Computed values

crystal  symmetry  case  method  remark  result
Zn2GeO4  R-3  electrons  HSE06 with spin–orbit coupling  -  (S²σ/τ)_max at T = 300 K 2.4 ×10¹⁰ W/(m K² s); (S²σ/τ)_max at T = 600 K 6.6 ×10¹⁰ W/(m K² s); (S²σ/τ)_max at T = 900 K 12 ×10¹⁰ W/(m K² s)
KPrTe2  R-3m  electrons  r2SCAN with spin–orbit coupling  -  (S²σ/τ)_max at T = 300 K 12 ×10¹⁰ W/(m K² s); (S²σ/τ)_max at T = 600 K 35 ×10¹⁰ W/(m K² s); (S²σ/τ)_max at T = 900 K 61 ×10¹⁰ W/(m K² s)
SrBa2O3  Immm, No. 71  valence-band holes  HSE06 with spin–orbit coupling  -  (S²σ/τ)_max at T = 300 K 39 ×10¹⁰ W/(m K² s); (S²σ/τ)_max at T = 600 K 64 ×10¹⁰ W/(m K² s); (S²σ/τ)_max at T = 900 K 85 ×10¹⁰ W/(m K² s)
Ag2Te  P212121  electrons  r2SCAN with spin–orbit coupling  The undoped crystal's own electrons and holes change the coefficient by 10 μV/K or more up to 10¹⁹ per cm³ at 300 K, up to 10¹⁹ at 600 K and up to 10²⁰ at 900 K, and the second set's often at heavier doping and lower temperature too. Those values, of which some even have their sign reversed, hang on the overlap, and on giving electrons and holes the same relaxation time. r2SCAN can close a real gap. HSE06 gives these bands no gap  (S²σ/τ)_max at T = 300 K 3.9 ×10¹⁰ W/(m K² s); (S²σ/τ)_max at T = 600 K 18 ×10¹⁰ W/(m K² s); (S²σ/τ)_max at T = 900 K 34 ×10¹⁰ W/(m K² s)
zirconium germanate (ZrGeO4)  I4_1/amd, No. 141  valence-band holes  r2SCAN with spin–orbit coupling  -  (S²σ/τ)_max at T = 300 K 23 ×10¹⁰ W/(m K² s); (S²σ/τ)_max at T = 600 K 47 ×10¹⁰ W/(m K² s); (S²σ/τ)_max at T = 900 K 58 ×10¹⁰ W/(m K² s)
Ta2NiRuSn2  I-42d  electrons  r2SCAN with spin–orbit coupling  The undoped crystal's own electrons and holes change the coefficient by 10 μV/K or more up to 10¹⁹ per cm³ at 600 K and up to 10¹⁹ at 900 K, and the second set's often at heavier doping and lower temperature too. Those values hang on the gap, and on giving electrons and holes the same relaxation time. HSE06 gives these bands a gap of 0.64 eV  (S²σ/τ)_max at T = 300 K 6.9 ×10¹⁰ W/(m K² s); (S²σ/τ)_max at T = 600 K 19 ×10¹⁰ W/(m K² s); (S²σ/τ)_max at T = 900 K 32 ×10¹⁰ W/(m K² s)
As2SeS2  P2_1/c, No. 14  valence-band holes  HSE06 with spin–orbit coupling  -  (S²σ/τ)_max at T = 300 K 11 ×10¹⁰ W/(m K² s); (S²σ/τ)_max at T = 600 K 23 ×10¹⁰ W/(m K² s)
La5O2NS4  C2/m, No. 12  conduction electrons  HSE06 with spin–orbit coupling  -  (S²σ/τ)_max at T = 300 K 3.6 ×10¹⁰ W/(m K² s); (S²σ/τ)_max at T = 600 K 8.5 ×10¹⁰ W/(m K² s); (S²σ/τ)_max at T = 900 K 13 ×10¹⁰ W/(m K² s)
spinel zinc aluminum selenide  -  conduction electrons  r2SCAN with spin–orbit coupling  -  (S²σ/τ)_max at T = 300 K 9.6 ×10¹⁰ W/(m K² s); (S²σ/τ)_max at T = 600 K 27 ×10¹⁰ W/(m K² s); (S²σ/τ)_max at T = 900 K 51 ×10¹⁰ W/(m K² s)
melilite-type Be2Y2GeO7  -  conduction electrons  HSE06 with spin–orbit coupling  -  (S²σ/τ)_max at T = 300 K 2.9 ×10¹⁰ W/(m K² s); (S²σ/τ)_max at T = 600 K 7.8 ×10¹⁰ W/(m K² s); (S²σ/τ)_max at T = 900 K 13 ×10¹⁰ W/(m K² s)
Sn3MgCu2S8  R-3m, No. 166  conduction electrons  HSE06 with spin–orbit coupling  -  (S²σ/τ)_max at T = 300 K 9.3 ×10¹⁰ W/(m K² s); (S²σ/τ)_max at T = 600 K 24 ×10¹⁰ W/(m K² s); (S²σ/τ)_max at T = 900 K 41 ×10¹⁰ W/(m K² s)
inverse perovskite Sr3GeO  Pnma, No. 62  valence-band holes  r2SCAN with spin–orbit coupling  The undoped crystal's own electrons and holes change the coefficient by 10 μV/K or more up to 10¹⁸ per cm³ at 600 K and up to 10¹⁹ at 900 K, and the second set's often at heavier doping and lower temperature too. Those values hang on the gap, and on giving electrons and holes the same relaxation time. r2SCAN usually makes a gap too narrow. HSE06 gives these bands a gap of 0.70 eV  (S²σ/τ)_max at T = 600 K 18 ×10¹⁰ W/(m K² s)
ZnIn2SnP4  I-42m  holes  HSE06 with spin–orbit coupling  -  (S²σ/τ)_max at T = 300 K 13 ×10¹⁰ W/(m K² s); (S²σ/τ)_max at T = 600 K 41 ×10¹⁰ W/(m K² s); (S²σ/τ)_max at T = 900 K 74 ×10¹⁰ W/(m K² s)
CdAg2GeTe3Se  Cm, No. 8  conduction electrons  HSE06 with spin–orbit coupling  -  peak thermoelectric power factor per relaxation time at 300 K for a thermopower magnitude of 100 μV/K or more 1.1 ×10¹⁰ W/(m K² s); peak thermoelectric power factor per relaxation time at 600 K for a thermopower magnitude of 100 μV/K or more 9.2 ×10¹⁰ W/(m K² s)
BaYAgSe2S  Cmcm  holes  r2SCAN with spin–orbit coupling  -  peak thermoelectric power factor per relaxation time at 300 K for a thermopower magnitude of 100 μV/K or more 4.6 ×10¹⁰ W/(m K² s); peak thermoelectric power factor per relaxation time at 600 K for a thermopower magnitude of 100 μV/K or more 17 ×10¹⁰ W/(m K² s)
AuLa4LiO8  Cmmm, No. 65  valence-band holes  r2SCAN with spin–orbit coupling  -  (S²σ/τ)_max at T = 300 K 9.4 ×10¹⁰ W/(m K² s); (S²σ/τ)_max at T = 600 K 16 ×10¹⁰ W/(m K² s); (S²σ/τ)_max at T = 900 K 20 ×10¹⁰ W/(m K² s)
Bi2TmO4I  P4/mmm, No. 123  valence-band holes  hybrid DFT (HSE06)  -  (S²σ/τ)_max at T = 300 K 17 ×10¹⁰ W/(m K² s); (S²σ/τ)_max at T = 600 K 34 ×10¹⁰ W/(m K² s); (S²σ/τ)_max at T = 900 K 54 ×10¹⁰ W/(m K² s)
GaInO3  R-3, No. 148  conduction electrons  HSE06 with spin–orbit coupling  -  (S²σ/τ)_max at T = 300 K 2.0 ×10¹⁰ W/(m K² s); (S²σ/τ)_max at T = 600 K 5.5 ×10¹⁰ W/(m K² s); (S²σ/τ)_max at T = 900 K 9.9 ×10¹⁰ W/(m K² s)
mercury indium selenide (HgIn2Se4)  I-4, No. 82  conduction electrons  HSE06 with spin–orbit coupling  -  (S²σ/τ)_max at T = 300 K 1.4 ×10¹⁰ W/(m K² s); (S²σ/τ)_max at T = 600 K 3.9 ×10¹⁰ W/(m K² s); (S²σ/τ)_max at T = 900 K 7.1 ×10¹⁰ W/(m K² s)
MgBa2SbAs  Cmc2_1, No. 36  valence-band holes  r2SCAN with spin–orbit coupling  The undoped crystal's own electrons and holes change the coefficient by 10 μV/K or more up to 10¹⁸ per cm³ at 900 K, and the second set's often at heavier doping and lower temperature too. Those values hang on the gap, and on giving electrons and holes the same relaxation time. r2SCAN usually makes a gap too narrow. HSE06 gives these bands a gap of 1.24 eV  (S²σ/τ)_max at T = 300 K 5.0 ×10¹⁰ W/(m K² s); (S²σ/τ)_max at T = 600 K 14 ×10¹⁰ W/(m K² s); (S²σ/τ)_max at T = 900 K 21 ×10¹⁰ W/(m K² s)
HgCdTe2  P-4m2  holes  HSE06 with spin–orbit coupling  -  peak thermoelectric power factor per relaxation time at 900 K for a thermopower magnitude of 100 μV/K or more 28 ×10¹⁰ W/(m K² s)
AlYGeO5  Pbam, No. 55  valence-band holes  r2SCAN with spin–orbit coupling  The holes are so heavy that they may hop rather than move in bands, which the calculation assumes  (S²σ/τ)_max at T = 300 K 15 ×10¹⁰ W/(m K² s); (S²σ/τ)_max at T = 600 K 16 ×10¹⁰ W/(m K² s); (S²σ/τ)_max at T = 900 K 16 ×10¹⁰ W/(m K² s)
Cu3VSe4  P-43m  holes  HSE06 with spin–orbit coupling  -  (S²σ/τ)_max at T = 300 K 14 ×10¹⁰ W/(m K² s); (S²σ/τ)_max at T = 600 K 38 ×10¹⁰ W/(m K² s); (S²σ/τ)_max at T = 900 K 57 ×10¹⁰ W/(m K² s)
cubic strontium chloride  -  valence-band holes  r2SCAN with spin–orbit coupling  -  (S²σ/τ)_max at T = 300 K 29 ×10¹⁰ W/(m K² s); (S²σ/τ)_max at T = 600 K 67 ×10¹⁰ W/(m K² s); (S²σ/τ)_max at T = 900 K 100 ×10¹⁰ W/(m K² s)